Calculated properties

Within r2SCAN + spin-orbit coupling, Mn3Fe (P4/mmm) is found to have a magnetocrystalline anisotropy energy per unit volume of -1.55 MJ/m³, an anisotropy energy E_ani of -0.13 meV per magnetic atom and a spin contribution to the magnetization of 1.10 T.
Within r2SCAN meta-GGA, Ca3MnN3 (Cmcm) is found to have a K0 of 95 GPa.
Na2YbWO4(PO4) (Ibca) was studied in r2SCAN meta-GGA, where its volume per atom equals 14.1 Å³ per atom.
Within r2SCAN meta-GGA, rhombohedral GaHf3Ru4 (R-3m, no. 166) is found to have a Hf–Ru nearest-neighbor distance of 2.66 Å and a Ru–Ga nearest-neighbor distance of 2.72 Å.
tetragonal GeIrSn2Sr (I4mm, no. 107) was studied in r2SCAN meta-GGA, where its density of states at the Fermi level with spin-orbit coupling equals 0.39 per eV per atom.
tetragonal Ga2GeSe (I-42d, no. 122) (under 4 GPa) was studied in revM06, where its theoretical bandgap equals 2.98 eV.
Within r2SCAN meta-GGA, orthorhombic Au14InSb (Amm2, no. 38) is found to have an electron occupation of the 5s subshell per antimony atom of 1.8, an occupied Sb 5s band centre relative to EF of -9.40 eV, an electron occupation of the 5p subshell per antimony atom of 3.4 and an occupied Sb 5p band centre relative to EF of -4.46 eV.
tetragonal CuMgNi2 (I4/mmm, no. 139) was studied in r2SCAN meta-GGA, where its width of the hyperbolic frequency range equals 0.00 eV and its mean ε2 over 800–2500 nm (interband only, no Drude term) equals 28.
Electrons in SmAsO4 (I41/a) was studied in r2SCAN + spin-orbit coupling, where its S (900 K, doping 1e+18 cm⁻³) equals -737 μV/K, its S (900 K, doping 1e+19 cm⁻³) equals -540 μV/K, its S (900 K, doping 1e+20 cm⁻³) equals -348 μV/K and its S (900 K, doping 1e+21 cm⁻³) equals -175 μV/K.
the ScGa/ZnO (000-1) metal-semiconductor junction was studied in r2SCAN meta-GGA, where its areal energy density of the interface equals -6.22 J/m².
Within HSE06 hybrid DFT, cubic Al2OY6 (Fm-3m, no. 225) is found to have a N(E) within ~0.2 eV of EF of 0.726 states/eV per atom.
monoclinic Al2Te5 (C2/m, no. 12) was studied in r2SCAN+rVV10, where its EFG Vzz (Al) equals -1.62 ×10²¹ V/m², its EFG asymmetry (Al) equals 0.04, its magnitude of CQ(Al) equals 5.73 MHz and its highest nuclear quadrupole resonance frequency of aluminum equals 1.72 MHz.